DFT results

## orthorhombic Tl2Ga2SeTe3 (space group Cmcm, orthorhombic)
PET-OMAD-S (machine-learned potential) results
cell volume V: 912.5 Å³
number of formula units Z: 4

## tetragonal Ba3Mg2 (space group P4/mmm, tetragonal)
DFT-r2SCAN results
conventional cell volume (Z = 2): 472.2 Å³

## hexagonal YCoP (space group P63/mmc, hexagonal)
DFT-r2SCAN results
unit cell volume: 202.2 Å³
number of atoms in the cell: 12
volume per atom: 16.85 Å³

## Heusler Ni2CuSn
DFT-r2SCAN results
unit cell volume: 207.0 Å³
number of formula units Z: 4

## trigonal Sc3VP4 (space group P3m1, trigonal)
HISS results
cell volume V: 141.1 Å³
number of formula units Z: 1

## monoclinic Sn3Ge3Se2STe3 (space group Cm, monoclinic)
DFT (LDA) results
unit cell volume: 620.0 Å³
number of atoms in the cell: 24

## rhombohedral AgCu8 (space group R-3, rhombohedral)
EAM (force field) results
unit cell volume (hexagonal axes): 339.2 Å³
number of formula units Z: 3

## tetragonal SrPbNbTiO6 (space group I-4, tetragonal)
SevenNet-l3i5 (machine-learned potential) results
unit-cell volume: 261.5 Å³
number of formula units Z: 2
volume per atom: 13.08 Å³

## tetragonal YZnGa2Al (space group I-4m2, tetragonal)
DFT-r2SCAN results
unit cell volume (10 atoms): 183.6 Å³
volume per atom: 18.36 Å³

## cubic KNa2P (space group Fm-3m, cubic)
optPBE-vdW results
conventional cell volume: 377.8 Å³
number of formula units Z: 4

## monoclinic Na3TbHfO5 (space group C2/c, monoclinic)
DFT-r2SCAN results
cell volume: 1042 Å³
number of atoms in the cell: 80
volume per atom: 13.02 Å³

## cubic Ni3Pb (space group Pm-3m, cubic)
DFT-PBEsol results
unit cell volume (Z = 1): 52.72 Å³
volume per atom: 13.18 Å³

## MgSiN2 (space group P3m1)
DFT (LDA) results
cell volume (4 atoms): 42.30 Å³

## trigonal Ni5Cu10C2 (space group P3m1, trigonal)
DFT-r2SCAN results
volume of the unit cell: 180.0 Å³
number of atoms in the cell: 17
volume per atom: 10.59 Å³

## fcc Nb
DFT (LDA) results
cell volume V (4 atoms): 70.96 Å³
volume per atom: 17.74 Å³

## monoclinic Ba4Sb3AsO14 (space group C2/m, monoclinic)
SevenNet-l3i5 (machine-learned potential) results
unit-cell volume (44 atoms): 658.8 Å³
volume per atom: 14.97 Å³

## trigonal FeHfCl6 (space group P-31c, trigonal)
r2SCAN+U+rVV10 results
cell volume V: 396.6 Å³
number of formula units Z: 2

## triclinic Ga7WSi8O28 (space group P1, triclinic)
DFT-r2SCAN results
cell volume: 483.1 Å³
number of atoms in the cell: 44

## orthorhombic Cd4Se3Te (space group Cmmm, orthorhombic)
DFT (LDA) results
conventional cell volume: 369.3 Å³
number of formula units Z: 2

## cubic K2TiF6 (space group Fm-3m, cubic)
DFT-r2SCAN results
unit cell volume: 556.5 Å³
number of atoms in the cell: 36
volume per atom: 15.46 Å³

## K2Cd(N3)4 (space group C2/m)
r2SCAN+rVV10 results
volume of the conventional unit cell: 456.6 Å³
number of formula units Z: 2
volume per atom: 15.22 Å³

## hexagonal Rb3P (space group P63/mmc, hexagonal)
BLYP results
volume of the unit cell (8 atoms): 354.5 Å³

## hexagonal LiZnP (space group P63mc, hexagonal)
DFT-r2SCAN results
unit cell volume: 90.00 Å³
number of formula units Z: 2

## tetragonal SnSi2 (space group I41/amd, tetragonal)
DFT-PBEsol results
unit cell volume (Z = 4): 292.8 Å³
volume per atom: 24.40 Å³